First-principles data

r2SCAN with the coupling to phonons gives Zr5O2N (space group C2/c) an electronic heat capacity coefficient γel (r2SCAN functional) of 11.78 mJ/(mol K²).

r²SCAN gives ordered Cd0.8Hg0.2S0.8Te0.2 (space group I-4m2) (remark: without LO-TO splitting) a highest optical phonon frequency at Γ of 273 1/cm.

r²SCAN predicts that Li8Zn2Ge3 (space group R-3c) has a σ_abs/V for a small spherical nanoparticle in water at λ = 400–700 nm of 8.6 μm²/μm³ and a σ_abs/V for a small spherical nanoparticle in water at λ = 700–1350 nm of 2.3 μm²/μm³.

r2SCAN+rVV10 gives a HfSe2/HfSSe heterobilayer a binding energy per unit area of 13.86 meV Å⁻², an interlayer separation of 3.438 Å and a dipole-induced potential step at the interface of 0.003 eV.

r²SCAN predicts that HfNi5As (space group P4/mmm) has an average net Bader charge per Hf atom of 1.62 e, an average net Bader charge per Ni atom of -0.27 e and an average net Bader charge per As atom of -0.28 e.

HSE gives SrCO3 (space group C2/c) a calculated minimum direct band gap of 7.08 eV and a calculated Eg^SOC of 7.03 eV.

r²SCAN gives BaAgO2 (space group P4/mmm) an unscreened Drude plasma energy of 4.29 eV, a minimum unscreened plasma energy over polarizations of 0.41 eV, a lowest plasmon frequency of 2.37 eV, an onset of interband transitions of 1.44 eV, an extent of the optically clear region above the plasmon energy of 0.00 eV and a total solar absorptance of an opaque surface of 55 %.

r²SCAN gives the (10-10) surface of Ti2Co3Si (space group P63/mmc) (8.3 Å film) a calculated band-gap energy of 0.00 eV.

r²SCAN predicts that TaPd6Al (space group P4/mmm) (+2% [001] uniaxial strain, lateral dimensions fixed) has a mean nearest-neighbor separation of 2.765 Å, a smallest first-neighbour distance of tantalum of 2.765 Å and a longest Ta–X distance (X = first-shell neighbor) of 2.772 Å.

r²SCAN predicts that Ba5Ga2Si2 (space group Ima2) has a formation energy of -0.38 eV per atom.

HSE predicts that Sn at the Cr position (site 1 of 2) in Cr3C2 (space group Cmcm) (on 1 of 18 sublattice sites) has a substitution energy E_sub of 4.30 eV.

r2SCAN+rVV10 with HSE06 band edges predicts that Fe at the Ga position in GaAlTe3 (space group Cc) has an acceptor level (0/1−) above Ev of 0.58 eV and an acceptor level (0/1−) below Ec of 0.83 eV.

vdW-DF3-opt2 gives cubic spinel CdCr2O4 a μ_spin(Cr) of 2.36 Bohr magnetons.

HSE06 with spin–orbit coupling predicts that holes in In3AlSb4 (space group P-43m) has a (PF/τ)_max (600 K, abs(S) ≥ 100 μV/K) of 14 ×10¹⁰ W/(m K² s) and a (PF/τ)_max (900 K, abs(S) ≥ 100 μV/K) of 30 ×10¹⁰ W/(m K² s).

r2SCAN with HSE06 band edges gives Ru2Si on Si(001), with segregated Zn (remark: this method failed its lab check) an electron Schottky barrier of 0.72 eV and a hole Schottky barrier of 0.40 eV.

PBEsol+SOC gives TaCo2Pd (space group Pmmn) a DOS near EF (about ±0.2 eV) of 1.049 states/eV per atom, a highest spin magnetic moment among all atomic sites of 0.646 Bohr magnetons and a maximum absolute local orbital moment of 0.046 Bohr magnetons.

HSE predicts that ordered CaMg0.5Cd0.5AsI (space group P3m1) has a net magnetization of 0.00 μB/atom.

r²SCAN predicts that TiCr2MnO8 (space group Cm) has a cell length a of 11.90 Å, a b of 3.746 Å, a unit cell dimension c of 6.234 Å, a theoretical density of 4.185 g cm⁻³, a mean nearest-neighbor separation of 1.816 Å and a conventional unit cell angle β of 107.0 deg.

r2SCAN+rVV10 gives Na2S(111) [Fm-3m] on a GaAs(110) [F-43m] substrate, coincidence cell 3 a work of separation (WoS) of 0.254 J/m2, a shortest interfacial contact distance of 2.90 Å and an interfacial dipole shift of -0.683 eV.

r2SCAN, Reuss's bound at 300 K gives breithauptite (NiSb) a r2SCAN Reuss-averaged bulk modulus at 300 K of 116.7 GPa.

HSE gives a random solid solution of Mg2.625Sn0.375N2 (space group Ia-3) a calculated Eg^SOC of 0.93 eV.

HSEsol predicts that Ga3AsSb2 (space group Cm) has a DOS near EF (about ±0.2 eV) of 0.318 states/eV per atom.

r2SCAN+rVV10 with HSE06 band edges predicts that P21/c TlAsS2(001) on F-43m AlAs(110) has a VBO (TlAsS2 − AlAs) of -0.31 eV and a CBO (TlAsS2 − AlAs) of -0.14 eV.

r²SCAN predicts that Rb4Au2O (space group I4/mmm) has an electron effective mass mn* (density of states) of 1.5 m₀, a Nc at 300 K of 4.6e+19 cm^-3, a CB1–CB2 separation of 0.40 eV, an effective hole mass of 1.6 m₀, a density-of-states mass md* for holes of 7.0 m₀ and an effective density of states for holes at T = 300 K of 4.7e+20 cm^-3.

r²SCAN gives Ca4GeS5 (space group I4) a cell volume per atom of 22.8 Å3/atom.

DFT-LDA predicts that Mo3ReS6Te2 (space group Cm) (under 2 GPa pressure) has a DOS near EF (about ±0.4 eV) of 0.251 states/eV per atom.

r2SCAN+rVV10 gives K2NaRhCl6 (space group P-3m1) a Cl NQCC (absolute value) of 35.1 MHz and a position of the highest-frequency peak in the chlorine NQR spectrum of 17.5 MHz.

r²SCAN gives Mg3Rh2Ag3 (space group P-62m) an electron occupation of the 4d subshell per rhodium atom of 9.0, an occupied Rh 4d band center relative to the Fermi level of -1.77 eV, an electron occupation of the 4d subshell per silver atom of 9.9 and an occupied Ag 4d band center relative to the Fermi level of -4.87 eV.

r²SCAN gives Pt12CuSn3 (space group P4/mmm) a σ_abs/V for a small spherical nanoparticle in water at λ = 400–700 nm of 11 μm²/μm³ and a σ_abs/V for a small spherical nanoparticle in water at λ = 700–1350 nm of 2.8 μm²/μm³.

r2SCAN shifted to the HSE06 gap predicts that CaAgTeF (space group P4/nmm) has a no(589 nm) of 2.83 and a refractive index n in the crystallographic c direction at λ = 589 nm of 2.78.

r²SCAN predicts that Pt2Bi3Sb (space group R-3) has a cell volume per atom of 25.1 Å3/atom.

rev-vdW-DF2 predicts that SbTe2 (space group P-3m1) has a formation energy of -0.04 eV per atom.